Computed values

According to DFT (PBEsol), Na5H3F2 (C2/m) has a lowest zone-centre optic mode frequency (negative when imaginary) of 124.5 cm^-1.
According to PBEsol+DMFT, FePSe4 (C2/m) has a largest lasting magnetic moment of any d shell in the paramagnetic regime of 1.171 Bohr magnetons, a maximum instantaneous local moment of a d shell of 1.899 Bohr magnetons and a ratio of the quasiparticle effective mass to the band mass of 3.359.
At the r2SCAN meta-GGA level, CaLaY2Ru (P4/mmm) shows an average partial charge on calcium by Bader partitioning of 1.00 e, an average partial charge on lanthanum by Bader partitioning of 0.74 e, an average partial charge on yttrium by Bader partitioning of 0.63 e and an average partial charge on ruthenium by Bader partitioning of -2.99 e.
According to HSE06 hybrid DFT, Li2PbMnF6 (R3) has a maximum magnitude of the atomic-sphere moment μ(Mn) of 4.28 Bohr magnetons.
At the r2SCAN meta-GGA level, Co3Rh2 (Immm) shows an ε2 at 3 eV excluding the intraband (Drude) term of 17 and an ε2 at 5 eV excluding the intraband (Drude) term of 5.4.
At the r2SCAN+rVV10 level, HfSnS4 (C2/m) shows a C44 of 35.0 GPa, a C55 of 23.8 GPa, a C66 of 17.9 GPa, a C15 of -6.4 GPa, a C25 of -10.2 GPa and a C35 of -29.7 GPa.
According to SevenNet-0 (machine-learned potential), LiTiPb2O6 (R3) has a compression modulus of 51 GPa.
According to r2SCAN+rVV10, Mn2TeSe3 (Pm) has a magnetic moment of 1.02 Bohr magnetons per atom.
According to r2SCAN+rVV10, KNaHfTe3 (C2/m) has a formation energy relative to the convex hull of 5 meV/atom, a crystal binding energy relative to isolated atoms of 3.85 eV per atom, a theoretical density of 5.42 g/cm3 and a formation energy with SOC of -1.132 eV per atom.
At the r2SCAN meta-GGA level, CrMn2Ru (P4/mmm) shows a Cr local moment of -3.02 Bohr magnetons, a Mn local moment of 3.56 Bohr magnetons and a Ru local moment of 0.20 Bohr magnetons.
According to r2SCAN+rVV10, monolayer WSSe (Se side down) on ZrN(100) has an unrelaxed work of adhesion of 0.875 J m⁻², an interfacial separation d_int of 3.047 angstrom, a WF of the contact of 2.158 eV and a vacuum level change (sheet-covered minus bare surface) of 2.156 eV.
According to r2SCAN+U, Lu2NiO5 (Immm) (remark: the magnetic order is undecided) has a largest local moment of 0.49 Bohr magnetons, a net magnetization of 0.00 T, a spin polarization ratio at the Fermi energy (absolute value) of 92 % and an energy of the lowest non-ferromagnetic order relative to the ferromagnetic state of 2 meV per magnetic atom.
At the r2SCAN meta-GGA level, Li4RuTcO6 (C2) shows a Ru 4d electron count per atom (filled states) of 6.1, a centroid of the occupied Ru 4d PDOS (E_VBM = 0) of -3.65 eV, a Tc 4d electron count per atom (filled states) of 4.8, a centroid of the occupied Tc 4d PDOS (E_VBM = 0) of -4.24 eV, an O 2p electron count per atom (filled states) of 5.0 and a centroid of the occupied O 2p PDOS (E_VBM = 0) of -4.27 eV.
According to DFT-LDA, the point defect Pb_In (site 6 of 6) in In6GaAs7 (Cm) (substituted fraction x = 1/18) (remark: doubtful: it includes the strain energy of another functional's geometry) has a substitution energy E_sub of 1.08 eV.
According to mBEEF, Ti3Ir2Pt (P4/mmm) (+2.4% biaxial strain in the (001) plane) has a V/N of 15.0 A^3/atom.
At the EAM (force field) level, FeCoAl2 (Fm-3m) (at 5 GPa) (remark: without LO-TO splitting) shows a highest-frequency Γ mode without LO–TO splitting of 309 cm^-1.